Computed values

[r2SCAN+U] Sr11LaFe6Mo6O36 in P1, interstitial Co: single-atom cobalt binding energy in the host = -3.30 eV, relaxation volume of one Co interstitial = 17.7 Å3, change in total magnetic moment of the cell on adding one Co atom = -1 μB